RbTlSb2S4 in C2 | MACE-MPA-0 (machine-learned potential) (remark: doubtful: it relaxed to a cell whose proportions differ from the given one's by over 8%) | unit cell volume (Z = 2): 530.5 Å³ | volume per atom: 33.16 Å³